When rock-salt GeSe in Fm-3m is calculated with LDA, the unit cell volume is 167.9 Å³ and the number of formula units Z is 4.
When LaYBi2Se4 in P4/mmm, tetragonal is calculated with PET-OMat-S (machine-learned potential), the unit cell volume is 226.6 Å³ and the number of formula units Z is 1.
When Rb4GaBr5 in I4 is calculated with PET-OMat-S (machine-learned potential), the unit cell volume is 828.3 Å³ and the number of atoms in the cell is 20.
When Ge2TcO6 in P1, triclinic is calculated with r²SCAN, the unit cell volume (Z = 4) is 356.0 Å³.
When Sc3InGa2N6 in C2/m, monoclinic is calculated with MACE-MPA-0+D3(BJ) (machine-learned potential), the unit cell volume is 264.0 Å³ and the number of formula units Z is 2.
When TiAlBr5Cl in P1, triclinic is calculated with GGA-PBEsol, the unit cell volume (8 atoms) is 195.5 Å³.
We ran PET-OMat-S (machine-learned potential) on Fe5Sn in Cmmm, orthorhombic and found that its unit cell volume is 157.3 Å³ and its number of atoms in the cell is 12.
When rocksalt PbTe is calculated with r²SCAN, the unit cell volume is 279.3 Å³ and the number of atoms in the cell is 8.
When TaNbCSe2 in C2/m, monoclinic is calculated with rVV10, the unit cell volume is 358.6 Å³ and the number of formula units Z is 4.
When AgGaAl in I4mm is calculated with r²SCAN, the unit cell volume is 101.0 Å³ and the number of atoms in the cell is 6.
We ran GGA-PBEsol on Mg2HgO3 in C2/c, monoclinic and found that its unit cell volume (24 atoms) is 268.1 Å³ and its volume per atom is 11.17 Å³.
When PtB in P-3m1, trigonal is calculated with PET-OMat-S (machine-learned potential), the unit cell volume (Z = 2) is 47.44 Å³.
We ran r²SCAN+rVV10 on Ga4GeAs2Te in I-42m, tetragonal and found that its unit cell volume (Z = 2) is 388.6 Å³.
We ran r²SCAN+D3(BJ) on AlP in P42/mnm, tetragonal and found that its unit cell volume (Z = 4) is 170.1 Å³.
When C2F4 in P21/c, monoclinic is calculated with r²SCAN+rVV10, the unit cell volume (12 atoms) is 139.8 Å³ and the volume per atom is 11.65 Å³.
We ran HSE on Au5Al3 in Cmmm, orthorhombic and found that its unit cell volume (Z = 2) is 263.7 Å³.
When LiRhGa2 in Fm-3m, cubic is calculated with revTPSS, the unit cell volume is 213.7 Å³ and the number of formula units Z is 4.
When Sc2S5 in Cc, monoclinic is calculated with r²SCAN+rVV10, the unit cell volume is 597.8 Å³ and the number of atoms in the cell is 28.
When CaTa4O11 in P6322, hexagonal is calculated with r²SCAN+rVV10, the unit cell volume is 409.0 Å³ and the number of atoms in the cell is 32.
When Rb2Pt3S4 in Fmmm is calculated with PET-OMat-S (machine-learned potential), the unit cell volume is 956.4 Å³ and the number of formula units Z is 4.
When BeGa2Te4 in I-4, tetragonal is calculated with HSE, the unit cell volume is 401.4 Å³, the number of formula units Z is 2 and the volume per atom is 28.67 Å³.
We ran SevenNet-0 (machine-learned potential) on InGa3O6 in Cm, monoclinic and found that its unit cell volume is 237.9 Å³ and its number of formula units Z is 2.
We ran r²SCAN on Mn3Ir4 in Immm and found that its unit cell volume (Z = 2) is 191.7 Å³.
We ran PET-OMat-S (machine-learned potential) on Cu2InAlS4 in I-42m, tetragonal and found that its unit cell volume is 321.7 Å³, its number of atoms in the cell is 16 and its volume per atom is 20.10 Å³.